When Bi2CdS4 [No. 12] is calculated with r2SCANh, the heat of formation is -0.53 eV/atom.
We ran r2SCAN meta-GGA on Al3Au2Hf2PtZr [No. 38] and found that its ε″ (interband, 3 eV) is 16 and its ε″ (interband, 5 eV) is 9.9.
When CI12Sc7 [No. 146] is calculated with r2SCAN+rVV10, the bulk/shear modulus ratio is 1.34, the vl is 2.97 km s⁻¹, the S-wave velocity VS is 1.82 km s⁻¹, the mean sound speed is 2.01 km s⁻¹, the Debye temp. is 190 K and the minimal lattice thermal conductivity (k_min) is 0.37 W m⁻¹ K⁻¹.
When MnNbO3 [No. 2] is calculated with r2SCAN+U shifted to the HSE06 gap, the n∞ is 2.46, the high-frequency dielectric constant is 6.04, the refractive index n (λ = 589 nm) is 2.77, the long-wavelength Δn is 0.459, the optical anisotropy Δn (589 nm) is 0.676 and the direct optical absorption onset E_onset at 1 μm⁻¹ is 1.84 eV.